manganese aluminum (MnAl) (Pm-3m, No. 221) | GGA-PBE (remark: not the ground state) | volume of the conventional unit cell (Z = 1) 26.46 Å³ | volume per atom 13.23 Å³